1. Al2Se3 [Imm2], (110) surface, 7.3 Å film: r²SCAN surface electron affinity 3.61 eV
2. BaCoO2 [P3121], (01-11) surface, ending in half a plane of O over half a plane of Ba, half a plane of O and Co, from the bulk band edges: HSE surface electron affinity 1.28 eV
3. InPS₄ [No. 82], (112) surface plane, top layer S, then InP, from the bulk band edges: HSE surface electron affinity 3.40 eV
4. Al₁₀Ge₂O₁₉ [No. 36], (010) surface plane, top layer AlO₂, then Al, from the bulk band edges: r²SCAN surface electron affinity 4.83 eV